compound	space group	functional	remark	result
LaMnSi2	Cmcm	DFT-PBEsol	-	unit cell volume (Z = 4) 287.2 Å³
CoMo3P4	P-6m2, No. 187	r2SCAN+rVV10	-	unit cell volume (Z = 1) 109.1 Å³
C7H6N4Te	P-1	r2SCAN+D3(BJ)	doubtful: the cell isn't fully relaxed	unit cell volume (Z = 2) 405.2 Å³
CoCuBeSi	F-43m	DFT-r2SCAN	-	unit cell volume 161.9 Å³; number of atoms in the cell 16
Lu2SbPO8	P-42m	DFT-PBEsol	-	unit cell volume 134.9 Å³; number of atoms in the cell 12
α-CO	P213, No. 198	PET-MAD-S 1.6+D3(BJ) (machine-learned potential)	-	unit cell volume 164.1 Å³; number of atoms in the cell 8
Ni13Tm3B2	P6/mmm, No. 191	DFT-PBE	-	unit cell volume 225.7 Å³; number of atoms in the cell 18
InBaI3	Pnma, No. 62	DFT-r2SCAN	-	unit cell volume 900.0 Å³; number of atoms in the cell 20
alabandite (MnS)	-	DFT-r2SCAN	-	unit cell volume 138.0 Å³; number of atoms in the cell 8
Mo5B2As	I4/mcm, No. 140	r2SCAN+rVV10	-	unit cell volume (32 atoms) 407.7 Å³; volume per atom 12.74 Å³
Pd2TiZr3	Amm2, No. 38	TM	-	unit cell volume 225.8 Å³; number of atoms in the cell 12
AgPAsI	Pmm2, No. 25	DFT-PBEsol	-	unit cell volume (Z = 1) 91.78 Å³
Na7LiGe2O8	P-1	DFT-r2SCAN	-	unit cell volume 464.4 Å³; number of formula units Z 2
BaCaTaNbO6	F-43m	DFT-r2SCAN	-	unit cell volume 531.4 Å³; number of atoms in the cell 40
OsLa2LiO6	P21/c, No. 14	DFT-r2SCAN	-	unit cell volume 249.0 Å³; number of formula units Z 2
Al5Ni	R-3c, No. 167	EAM (force field)	-	unit cell volume (hexagonal axes, 36 atoms) 524.2 Å³